When TaZrS4 [P2/m] is calculated with PBE+D3(BJ), the enthalpy of formation is -1.38 eV atom⁻¹.

When monoclinic BaLu2F8 [C2/m] is calculated with PBE0, the enthalpy of formation is -4.23 eV atom⁻¹.